Calculations on F on O's site next to W on Hf's site in HfZrO4 (Pc) (an ordered alloy) with PBE0 yield an Eb ((F_O-W_Hf)^{•••} formed from F_O^{•} + W_Hf^{••}, positive means attraction) of -0.41 eV, an Eb ((F_O-W_Hf)^{••} formed from F_O^{•} + W_Hf^{•}, positive means attraction) of -0.24 eV, an Eb ((F_O-W_Hf)^{•} formed from F_O^{•} + W_Hf^{×}, positive means attraction) of 0.00 eV, an Eb ((F_O-W_Hf)^{×} formed from F_O^{•} + W_Hf′, positive means attraction) of 0.32 eV and an Eb ((F_O-W_Hf)′ formed from F_O^{•} + W_Hf′′, positive means attraction) of 0.62 eV.
Calculations on an aluminum atom occupying a silicon lattice site next to a vanadium atom occupying a silicon lattice site in 4H-SiC with DFT-HSE06 yield an Eb (Fermi energy at the valence band edge, positive means attraction) of 0.45 eV, an Eb (Fermi energy at mid-gap, positive means attraction) of 0.14 eV, an Eb (Fermi energy at the conduction band edge, positive means attraction) of -0.47 eV and an Eb (neutral defects, positive means attraction) of 1.53 eV.
With DFT-HSE06, we obtain for the lanthanum-tantalum pair (La_Zr–Ta_Zr) in monoclinic ZrO2 an Eb ((La_Zr-Ta_Zr)^{•} formed from La_Zr^{×} + Ta_Zr^{•}, positive means attraction) of 0.13 eV, an Eb ((La_Zr-Ta_Zr)^{×} formed from La_Zr′ + Ta_Zr^{•}, positive means attraction) of 0.29 eV and an Eb ((La_Zr-Ta_Zr)′ formed from La_Zr′ + Ta_Zr^{×}, positive means attraction) of 0.13 eV.
Calculations on As on Si's site next to a vacancy of O in alpha-quartz SiO2 (P3221) with DFT-r2SCAN yield an Eb ((As_Si-V_O)^{×} formed from As_Si^{×} + V_O^{×}, positive means attraction) of 2.30 eV and an Eb ((As_Si-V_O)′ formed from As_Si′ + V_O^{×}, positive means attraction) of 1.22 eV.
Calculations on the tungsten-zinc pair (W_In–Zn_Ga) in ZnGaInO4 (P2/m, No. 10) (chemically ordered alloy) with DFT-HSE06 yield an Eb (Fermi energy at the conduction band edge, positive means attraction) of 0.32 eV and an Eb (neutral defects, positive means attraction) of 2.69 eV.
Calculations on F on O's site next to F on O's site in bixbyite In2O3 (Ia-3) with DFT-HSE06 yield an Eb ((F_O-F_O)^{••} formed from F_O^{•} + F_O^{•}, positive means attraction) of -0.34 eV.